formula  space group  theory  result
tetragonal LaVSi  P4/nmm, No. 129  DFT (r2SCAN)  G 29.6 GPa; E-modulus 75.2 GPa; negative ratio of transverse to axial strain 0.27; crystallographic density Dx 5.53 g/cm3; B 48.2 GPa; universal anisotropy 2.0
WMo4Rh5  P4/mmm  DFT (r2SCAN)  G 159 GPa; E-modulus 405 GPa; negative ratio of transverse to axial strain 0.27; crystallographic density Dx 12.4 g/cm3; B 295 GPa; universal anisotropy 0.90
tetragonal Mg5Ag4Ge  P4/mmm, No. 123  DFT (r2SCAN)  G 26.0 GPa; E-modulus 69.1 GPa; negative ratio of transverse to axial strain 0.33; crystallographic density Dx 5.71 g/cm3; B 68.2 GPa; universal anisotropy 3.2
Rh2B  Pnnm  DFT (r2SCAN)  G 68 GPa; E-modulus 188 GPa
hexagonal Ca2Ni3Zn  P63/mmc, No. 194  DFT (r2SCAN)  G 33.6 GPa; E-modulus 89.1 GPa; negative ratio of transverse to axial strain 0.33; crystallographic density Dx 5.57 g/cm3; B 85.8 GPa; universal anisotropy 0.22
MgAl2TeSe3  P2/m  r2SCAN+rVV10  G 19 GPa; E-modulus 47 GPa
tetragonal W4Re  I4/mmm, No. 139  DFT-PBEsol  G 153 GPa; E-modulus 398 GPa
Eu2Zn2P3  C2/m  DFT (r2SCAN)  G 45.7 GPa; E-modulus 112 GPa; negative ratio of transverse to axial strain 0.22; crystallographic density Dx 6.04 g/cm3; B 66.1 GPa; universal anisotropy 0.19
triclinic Fe3Ti2SiO10  P1, No. 1  r2SCAN+U  G 57 GPa; E-modulus 147 GPa
orthorhombic Pt2Ga  Pmma, No. 51  DFT (r2SCAN)  G 74.2 GPa; E-modulus 199 GPa; negative ratio of transverse to axial strain 0.34; crystallographic density Dx 17.1 g/cm3; B 211 GPa; universal anisotropy 0.24
triclinic ZnCrSF5  P1, No. 1  r2SCAN+U  G 16.5 GPa; E-modulus 40.5 GPa; negative ratio of transverse to axial strain 0.23; crystallographic density Dx 3.15 g/cm3; B 19.5 GPa; universal anisotropy 4.0
trigonal GaAl5  P-3m1, No. 164  DFT (r2SCAN)  G 29.5 GPa; E-modulus 79.4 GPa; negative ratio of transverse to axial strain 0.35; crystallographic density Dx 3.52 g/cm3; B 86.2 GPa; universal anisotropy 0.07